With r2SCAN with HSE06 band edges, we obtain for interstitial H in BaAl(BO3)F2 (P-62c) (in the growth that favours it most) a formation energy with Fermi level at valence band top (charge +1) of -2.22 eV and a formation energy with Fermi level at valence band top (charge -1) of 7.48 eV.